Simulation summary

Cd2SSe (P-4m2); Stillinger-Weber (force field); unit-cell volume: 105.0 Å³; number of formula units Z: 1
V6SiC4 (Cmcm); r²SCAN; unit-cell volume: 447.0 Å³; number of atoms in the cell: 44
vacancy-ordered double perovskite Cs2SnCl6; GGA-PBE; unit-cell volume: 1239 Å³; number of atoms in the cell: 36
CrPt2Pd (P4/mmm); r2SCAN+rVV10; unit-cell volume: 58.15 Å³; number of formula units Z: 1
Cr3CuC (Pm-3m); GGA-PBEsol; unit-cell volume (Z = 1): 53.73 Å³
Cu2HfO3 (P2_1/c); r²SCAN; unit-cell volume: 620.6 Å³; number of formula units Z: 8
Pd3PtS4 (Fmmm); r²SCAN; unit-cell volume: 601.6 Å³; number of atoms in the cell: 32
Cu2Zn3SiS6 (Cm); HSE; unit-cell volume: 455.3 Å³; number of formula units Z: 2; volume per atom: 18.97 Å³
Mg2GeSiO6 (Cc); GGA-PBEsol; unit-cell volume (40 atoms): 454.4 Å³; volume per atom: 11.36 Å³
Hf4RuRh3 (Amm2); GGA-PBEsol; unit-cell volume (Z = 2): 273.9 Å³; volume per atom: 17.12 Å³
SnPt2Se6 (P-31m); rev-vdW-DF2; unit-cell volume (Z = 1): 215.5 Å³
Ca3Cd2Al (P4/mmm); HSE; unit-cell volume: 166.6 Å³; number of atoms in the cell: 6
LaPt2Al2 (P4/nmm); GGA-PBEsol; unit-cell volume: 190.9 Å³; number of atoms in the cell: 10; volume per atom: 19.09 Å³
Sc2InH2 (I4/mmm); r²SCAN; unit-cell volume: 141.4 Å³; number of formula units Z: 2
Hg3STe2 (Cmc2_1); Stillinger-Weber (force field); unit-cell volume: 732.2 Å³; number of atoms in the cell: 24
Mg4Te3Se (Pmn2_1); r²SCAN; unit-cell volume: 508.3 Å³; number of formula units Z: 2
beta-Zr2N2S; HSE; unit-cell volume: 144.0 Å³; number of atoms in the cell: 10
In4AlPSb4 (R3m); HISS; unit-cell volume (hexagonal axes): 940.0 Å³; number of formula units Z: 3
Li2BaTe2 (P-3m1); r²SCAN; unit-cell volume: 157.3 Å³; number of atoms in the cell: 5; volume per atom: 31.46 Å³
CuNb8Si2S16F6 (P3m1); vdW-DF3-opt2; unit-cell volume (Z = 1): 618.8 Å³
Rb2NbBr6 (C2/m); r²SCAN; unit-cell volume: 596.7 Å³; number of formula units Z: 2; volume per atom: 33.15 Å³
ReCu (P4/mmm); PET-OMAD-S (machine-learned potential); unit-cell volume: 26.24 Å³; number of formula units Z: 1; volume per atom: 13.12 Å³
Pb3ZnS4 (Pmn2_1); r²SCAN; unit-cell volume: 406.2 Å³; number of atoms in the cell: 16; volume per atom: 25.39 Å³
SrCa2In2Ge (Cmcm); PET-MAD-S 1.6 (machine-learned potential); unit-cell volume: 727.5 Å³; number of atoms in the cell: 24; volume per atom: 30.31 Å³
MgLaZnIn2 (I-4m2); PBEsol+D3(BJ); unit-cell volume (10 atoms): 229.5 Å³; volume per atom: 22.95 Å³
Ba2NF (Cccm); r²SCAN; unit-cell volume: 735.4 Å³; number of atoms in the cell: 32
Ru2CoCu (R-3m); PET-OMat-S (machine-learned potential); unit-cell volume (hexagonal axes, 12 atoms): 152.8 Å³
TaNb (Cmmm); r²SCAN; unit-cell volume (4 atoms): 72.21 Å³
Sc2GeSe4 (R-3m); rVV10; unit-cell volume (hexagonal axes, Z = 3): 554.1 Å³
As4Se5 (P2_1/m); HSE06+D3(BJ); unit-cell volume: 463.2 Å³; number of atoms in the cell: 18; volume per atom: 25.74 Å³
C18H21O6P (P1); r2SCAN+rVV10; unit-cell volume (Z = 1): 424.6 Å³
MgP4O6Cl10 (P-1); r2SCAN+rVV10; unit-cell volume (42 atoms): 933.2 Å³